Computed values

At the DFT (r2SCAN) level, monoclinic CuP2Pd8 (C2/m) shows a unit-cell volume (22 atoms) of 321.6 Å³ and a volume per atom of 14.62 Å³.

At the DFT-PBEsol level, tetragonal SnO2 (tin(IV) oxide) (P42/nmc) shows a unit cell volume of 68.39 Å³, a number of formula units Z of 2 and a volume per atom of 11.40 Å³.

At the DFT-PBE level, trigonal Ca5NiSr3 (P3m1) shows a unit cell volume of 759.4 Å³ and a number of atoms in the cell of 18.

According to MACE-MPA-0 (machine-learned potential), rhombohedral Pb4S2SeTe (R3m) has a unit cell volume (hexagonal axes) of 718.6 Å³ and a number of formula units Z of 3.

At the PET-MAD-S 1.6 (machine-learned potential) level, monoclinic Ge2HfN8Si2Sn (Pm) shows a cell volume (Z = 1) of 182.5 Å³.

According to r2SCAN+rVV10, Si2PF11 (Cm) has a unit cell volume of 430.1 Å³ and a number of formula units Z of 2.

According to DFT-PBE, In2GaNSb2 (P3m1) has a unit-cell volume of 163.7 Å³ and a number of formula units Z of 1.

According to vdW-DF3-opt2, SmAlO3 (Pnma) has a volume of the unit cell (Z = 4) of 210.0 Å³.

According to mBEEF, CrTl (Fd-3m) has a cell volume V (16 atoms) of 340.5 Å³.

According to DFT-PBE, tetragonal AgAlCuNb (P4mm) has a volume of the unit cell (4 atoms) of 62.42 Å³.

At the HISS+SOC level, tetragonal AgAuSe4SiZn (I-4) shows a volume of the conventional unit cell of 380.8 Å³ and a number of formula units Z of 2.

At the MACE-MPA-0 (machine-learned potential) level, ScSn3As4 (Pm-3m) shows a conventional cell volume (8 atoms) of 186.8 Å³.

According to SevenNet-l3i5+D3(BJ) (machine-learned potential), NaMn2InTe4 (I-42m) has a cell volume (16 atoms) of 535.3 Å³.

At the r2SCAN+U+rVV10 level, monoclinic CrMn2Na3O6 (C2/m) shows a unit-cell volume of 249.1 Å³ and a number of formula units Z of 2.

At the DFT (r2SCAN) level, hexagonal Al3CuNi2Sc3 (P-62m) shows a volume of the conventional unit cell (Z = 1) of 143.4 Å³ and a volume per atom of 15.93 Å³.

At the DFT-PBEsol level, MoPt (Pmma) shows a cell volume V of 59.50 Å³ and a number of atoms in the cell of 4.

According to DFT-PBEsol, rhombohedral Li2O6SbTa (R-3) has a volume of the unit cell (hexagonal axes, Z = 3) of 314.5 Å³.

According to DFT (r2SCAN), orthorhombic NaSCN (sodium sulfocyanate) (Pnma) has a volume of the conventional unit cell of 301.1 Å³ and a number of formula units Z of 4.

According to PBEsol+D3(BJ), orthorhombic AsAuCs2 (Cmcm) (remark: doubtful: it relaxed to a cell whose proportions differ from the given one's by over 8%) has a unit cell volume of 502.9 Å³ and a number of atoms in the cell of 16.

According to r2SCAN+rVV10, RbSrCl3 (Pnma) has a unit-cell volume (Z = 4) of 652.6 Å³.

According to DFT-PBEsol, tetragonal MgSn3 (I4/mmm) has a volume of the unit cell (8 atoms) of 200.0 Å³.

At the hybrid DFT (HSE06) level, orthorhombic BaCu4Sb2 (Cmmm) shows a cell volume of 302.9 Å³ and a number of formula units Z of 2.

According to SevenNet-0 (machine-learned potential), orthorhombic AsGaIn2P2 (Imm2) has a unit cell volume (Z = 2) of 304.1 Å³ and a volume per atom of 25.35 Å³.

At the PBE+D3(BJ) level, monoclinic B3GaN2P2 (P21/m) shows a unit cell volume (Z = 2) of 210.9 Å³.

At the r2SCAN+U level, Li6CoOF6 (C2/m) shows a cell volume V of 234.4 Å³, a number of atoms in the cell of 28 and a volume per atom of 8.370 Å³.

According to DFT-PBE, Re2AgAl (P4/mmm) has a unit cell volume of 60.75 Å³, a number of atoms in the cell of 4 and a volume per atom of 15.19 Å³.

At the HSE06+D3(BJ) level, tetragonal Nb2S (P4/nmm) shows a unit cell volume (6 atoms) of 94.88 Å³ and a volume per atom of 15.81 Å³.

According to r2SCAN+D3(BJ), trigonal Mo3S7TaTe (P3m1) has a unit cell volume (12 atoms) of 228.1 Å³.

At the MACE-MPA-0 (machine-learned potential) level, trigonal Co8TaTi2W (P3m1) shows a conventional cell volume (12 atoms) of 149.1 Å³.

According to r2SCAN+SOC, Zn4CuSi (P4/mmm) has a volume of the conventional unit cell of 94.74 Å³ and a number of formula units Z of 1.

According to DFT (r2SCAN), trigonal AgInSe2 (AISe) (P3m1) has a volume of the unit cell of 113.6 Å³, a number of formula units Z of 1 and a volume per atom of 28.39 Å³.

According to DFT (r2SCAN), hexagonal HfN (hafnium(III) nitride) (P63/mmc) has a volume of the conventional unit cell of 46.45 Å³, a number of atoms in the cell of 4 and a volume per atom of 11.61 Å³.